Simulation summary

Sc₄TiN₅(110) surface (I4/mmm, no. 139) was studied in r2SCAN (remark: on (110), next to N and Sc), where its barrier to splitting gaseous H2 in r2SCAN equals 0.483 eV, its barrier to splitting adsorbed H2 in r2SCAN equals 0.57 eV, its transition-state energy for splitting H2 in r2SCAN equals 0.48 eV and its energy of H2's fragments side by side in r2SCAN equals 0.31 eV.